First-principles data

We ran PET-OMat-S (machine-learned potential) on Ba3Ag3Cd2InGe6 (space group F222) and found that its conventional cell volume (Z = 4) is 1492 Å³.